crystal & space group & case & theory & volume per atom [Å3/atom] \\
\hline
Cs$_2$TeCl$_4$I$_2$ & I4/mmm, #139 & pressure: 1.5 GPa & r²SCAN+rVV10 & 33.2 \\